compound & symmetry & theory & number of 3d electrons per scandium atom in filled states & barycentre of the filled part of the Sc 3d band referenced to the Fermi energy [eV] & number of 3d electrons per cobalt atom in filled states & barycentre of the filled part of the Co 3d band referenced to the Fermi energy [eV] & number of 4d electrons per rhodium atom in filled states & barycentre of the filled part of the Rh 4d band referenced to the Fermi energy [eV] \\
\hline
orthorhombic Sc6CoRh2 & Fmmm & r2SCAN meta-GGA & 1.8 & -1.72 & 7.8 & -2.12 & 8.4 & -3.04 \\